Computed values

DFT (LDA) predicts that SrYZn2Ga2 (P-3m1) has a lowest optical phonon at the zone centre (negative if imaginary) of 89.26 cm⁻¹. hybrid DFT (HSE06) gives a Zn-site vacancy (V$_{Zn}$) in cubic ZnS (remark: shallow levels aren't counted) a lowest stable charge of -2 e. DFT (r2SCAN) gives Ru$_5$AuGa$_6$ (Immm) a lattice constant a of 4.267 Å, a lattice constant b of 6.085 Å, a lattice constant c of 12.78 Å, a density of 11.22 g/cm³, a mean distance to the nearest neighbour of 2.566 Å and a shortest distance between two atoms of 2.543 Å. r2SCAN+U predicts that CaNiO$_3$ (I4/mcm) has a unscreened plasma energy of free electrons of 3.04 eV, a least unscreened plasma energy over polarisations of 2.85 eV, a lowest plasmon of 3.92 eV, a width of clear window above plasmon of 0.00 eV, a plasmonic quality −ε1/ε2 at 633 nm of 0.08 and a sunlight absorbed by an opaque piece of 53 %.